DFT results

r2SCAN gives AuIn2 (space group I4/mcm) a lowest optical phonon at the zone centre (negative if imaginary) of 27.05 cm⁻¹.
HISS predicts that TiMnRhGe (space group F-43m) has a lowest optical phonon at the zone centre (negative if imaginary) of 226.3 cm⁻¹.
SevenNet-0 (machine-learned potential) predicts that Rb2CdF2Cl2 (space group I4/mmm) has a lowest optical phonon at the zone centre (negative if imaginary) of 46.77 cm⁻¹.
PET-MAD-S 1.6 (machine-learned potential) predicts that PbZn3Se2Te2 (space group Amm2) has a lowest optical phonon at the zone centre (negative if imaginary) of 33.28 cm⁻¹.
r²SCAN+D3(BJ) predicts that 3R-molybdenum(IV) selenide (under uniaxial strain of -2% in the [11-20] direction) has a lowest optical phonon at the zone centre (negative if imaginary) of 171.1 cm⁻¹.
HSE06 gives MnB2 (space group P63/mmc) (remark: doubtful) a lowest optical phonon at the zone centre (negative if imaginary) of 127.8 cm⁻¹.
r²SCAN+D3(BJ) gives BSeCl (space group Amm2) (ε = +2% along [010], all other strain components zero) a lowest optical phonon at the zone centre (negative if imaginary) of 59.59 cm⁻¹.
PBEsol gives MoPtAl2 (space group P4/mmm) (-1% isotropic strain within the (001) plane) a lowest optical phonon at the zone centre (negative if imaginary) of 112.0 cm⁻¹.
PBEsol gives ZrSi2O6 (space group P-31m) a lowest optical phonon at the zone centre (negative if imaginary) of 206.6 cm⁻¹, a mean electronic relative permittivity of 4.216, a mean linear thermal expansion coefficient at 300 K of 3.804 10⁻⁶/K, a thermal expansion coefficient across the c axis at 300 K of 3.807 10⁻⁶/K, a thermal expansion coefficient along the c axis at 300 K of 3.797 10⁻⁶/K and a mean Grüneisen parameter at 300 K of 1.034.
PBEsol gives Cd3Se2Te (space group P3m1) (+1.5% isotropic strain within the (0001) plane) a lowest optical phonon at the zone centre (negative if imaginary) of 19.26 cm⁻¹.
PBEsol gives SnVGe2 (space group Pmc2_1) a lowest optical phonon at the zone centre (negative if imaginary) of -93.43 cm⁻¹.
HSE06 gives Mg5S4Te (space group I-4m2) (+2.25% (001) biaxial strain, out-of-plane dimension fixed) a lowest optical phonon at the zone centre (negative if imaginary) of 58.04 cm⁻¹.